Ba2Ag3InBi4 (space group P-4m2)
functional: r2SCAN+rVV10
remark: metallic, and in good metals electrons carry most of the heat
bulk modulus divided by modulus of rigidity: 3.44
speed of longitudinal sound waves: 2.81 km/s
transverse elastic wave velocity vt: 1.29 km/s
mean sound velocity vm: 1.45 km/s
θD: 139 K
minimal lattice thermal conductivity (k_min): 0.31 W/m-K

La3Ir2Cu2Si4 (space group Immm)
functional: r2SCAN meta-GGA
remark: metallic, and in good metals electrons carry most of the heat
bulk modulus divided by modulus of rigidity: 1.66
speed of longitudinal sound waves: 5.18 km/s
transverse elastic wave velocity vt: 2.99 km/s
mean sound velocity vm: 3.32 km/s
θD: 368 K
minimal lattice thermal conductivity (k_min): 0.86 W/m-K

AlPt6Ba2Si (space group R-3m)
functional: r2SCAN meta-GGA
remark: metallic, and in good metals electrons carry most of the heat
bulk modulus divided by modulus of rigidity: 4.02
speed of longitudinal sound waves: 3.65 km/s
transverse elastic wave velocity vt: 1.58 km/s
mean sound velocity vm: 1.78 km/s
θD: 191 K
minimal lattice thermal conductivity (k_min): 0.49 W/m-K

half-Heusler InLiGe (space group F-43m)
functional: r2SCAN meta-GGA
bulk modulus divided by modulus of rigidity: 1.21
speed of longitudinal sound waves: 4.54 km/s
transverse elastic wave velocity vt: 2.85 km/s
mean sound velocity vm: 3.14 km/s
θD: 338 K
minimal lattice thermal conductivity (k_min): 0.75 W/m-K

ScVPd6 (space group P4/mmm)
functional: r2SCAN meta-GGA
remark: metallic, and in good metals electrons carry most of the heat
bulk modulus divided by modulus of rigidity: 2.27
speed of longitudinal sound waves: 5.18 km/s
transverse elastic wave velocity vt: 2.73 km/s
mean sound velocity vm: 3.05 km/s
θD: 368 K
minimal lattice thermal conductivity (k_min): 0.97 W/m-K

Nb2F5 (space group Im-3m)
functional: r2SCAN meta-GGA
bulk modulus divided by modulus of rigidity: 2.08
speed of longitudinal sound waves: 4.92 km/s
transverse elastic wave velocity vt: 2.67 km/s
mean sound velocity vm: 2.97 km/s
θD: 375 K
minimal lattice thermal conductivity (k_min): 1.0 W/m-K

Ce2Ni5B4 (space group C2/m)
functional: r2SCAN meta-GGA
remark: metallic, and in good metals electrons carry most of the heat
bulk modulus divided by modulus of rigidity: 2.11
speed of longitudinal sound waves: 5.55 km/s
transverse elastic wave velocity vt: 2.99 km/s
mean sound velocity vm: 3.34 km/s
θD: 432 K
minimal lattice thermal conductivity (k_min): 1.2 W/m-K

Ni2Ca3Si4 (space group C2/m)
functional: r2SCAN meta-GGA
remark: metallic, and in good metals electrons carry most of the heat
bulk modulus divided by modulus of rigidity: 2.09
speed of longitudinal sound waves: 5.98 km/s
transverse elastic wave velocity vt: 3.23 km/s
mean sound velocity vm: 3.61 km/s
θD: 403 K
minimal lattice thermal conductivity (k_min): 0.97 W/m-K

Bi2Cu2ScO4Se2 (space group I4/mmm)
functional: r2SCAN+rVV10
remark: metallic, and in good metals electrons carry most of the heat
bulk modulus divided by modulus of rigidity: 1.83
speed of longitudinal sound waves: 4.28 km/s
transverse elastic wave velocity vt: 2.41 km/s
mean sound velocity vm: 2.68 km/s
θD: 317 K
minimal lattice thermal conductivity (k_min): 0.80 W/m-K

MoBiF6 (space group R-3)
functional: r2SCAN+U
bulk modulus divided by modulus of rigidity: 1.20
speed of longitudinal sound waves: 2.50 km/s
transverse elastic wave velocity vt: 1.57 km/s
mean sound velocity vm: 1.73 km/s
θD: 203 K
minimal lattice thermal conductivity (k_min): 0.49 W/m-K

PON (space group P1)
functional: r2SCAN meta-GGA
bulk modulus divided by modulus of rigidity: 0.98
speed of longitudinal sound waves: 7.07 km/s
transverse elastic wave velocity vt: 4.65 km/s
mean sound velocity vm: 5.09 km/s
θD: 654 K
minimal lattice thermal conductivity (k_min): 1.7 W/m-K

LaF3 (space group P6_3/mmc)
functional: r2SCAN meta-GGA
bulk modulus divided by modulus of rigidity: 3.47
speed of longitudinal sound waves: 5.33 km/s
transverse elastic wave velocity vt: 2.43 km/s
mean sound velocity vm: 2.74 km/s
θD: 341 K
minimal lattice thermal conductivity (k_min): 0.99 W/m-K
experiment: LaF3 (hexagonal, P-3c1): Debye temperature 392 K

V4MgO10 (space group P-1)
functional: r2SCAN+U
bulk modulus divided by modulus of rigidity: 1.96
speed of longitudinal sound waves: 5.97 km/s
transverse elastic wave velocity vt: 3.29 km/s
mean sound velocity vm: 3.67 km/s
θD: 459 K
minimal lattice thermal conductivity (k_min): 1.2 W/m-K

C4H8Br4STe (space group P-1)
functional: r2SCAN+rVV10
bulk modulus divided by modulus of rigidity: 2.21
speed of longitudinal sound waves: 2.40 km/s
transverse elastic wave velocity vt: 1.28 km/s
mean sound velocity vm: 1.42 km/s
θD: 168 K
minimal lattice thermal conductivity (k_min): 0.43 W/m-K

AuNi2Se3 (space group P-3m1)
functional: r2SCAN meta-GGA
remark: metallic, and in good metals electrons carry most of the heat
bulk modulus divided by modulus of rigidity: 3.21
speed of longitudinal sound waves: 3.60 km/s
transverse elastic wave velocity vt: 1.69 km/s
mean sound velocity vm: 1.90 km/s
θD: 216 K
minimal lattice thermal conductivity (k_min): 0.57 W/m-K

Co5YP3 (space group Pnma)
functional: r2SCAN meta-GGA
remark: metallic, and in good metals electrons carry most of the heat
bulk modulus divided by modulus of rigidity: 1.68
speed of longitudinal sound waves: 6.96 km/s
transverse elastic wave velocity vt: 4.01 km/s
mean sound velocity vm: 4.45 km/s
θD: 578 K
minimal lattice thermal conductivity (k_min): 1.6 W/m-K